* SiO<sub>2</sub> (Cc, monoclinic), Al<sub>Si</sub>, at (0, 0.13, 0), Wyckoff 4a: DD-RSH-CAM (remark: further charges may be stable) charge-state transition level (0/−) referenced to the VBM 4.02 eV, charge-state transition level (0/−) under the CBM 7.04 eV
* GeSi<sub>3</sub>O<sub>8</sub> (P3<sub>2</sub>21, trigonal), F<sub>O</sub>, direct coordinates 0.06 0.85 0.56, Wyckoff symbol 6c: HSE06 (remark: further charges may be stable) charge-state transition level (+/−) referenced to the VBM 4.27 eV, charge-state transition level (+/−) under the CBM 2.70 eV
* Rb2Li14Pb3O14 (Immm), Pb on Li's site, site 16o at 0.23 0.34 0.13: r²SCAN with HSE06 band edges (remark: further charges may be stable) charge-state transition level (3+/+) referenced to the VBM 1.33 eV, charge-state transition level (3+/+) under the CBM 2.09 eV
* LaGaOS<sub>2</sub> (Pbcm, orthorhombic), Mg<sub>La</sub>: r²SCAN with HSE06 band edges charge-state transition level (+/−) referenced to the VBM 0.81 eV, charge-state transition level (+/−) under the CBM 2.23 eV